Simulation summary

Q: What does r²SCAN give for ZnIrRhMg (space group F-43m)?
A: The intraband plasma frequency is 7.33 eV, the √⟨v_F²⟩ is 7.30 ×10⁵ m/s and the electrical resistivity times electron MFP is 7.12 ×10⁻¹⁶ Ω m².

Q: What does r2SCAN+rVV10 give for CaSrPI (space group R3m)?
A: The m*_DOS (electrons) is 1.1 m_e, the effective density of states at the conduction band edge at 300 K is 3e+19 cm^-3, the spacing of the two lowest CBs is 1.42 eV, the hole effective mass is 2.5 m_e, the hole density-of-states effective mass is 3.6 m_e and the N_v at 300 K is 1.7e+20 cm^-3.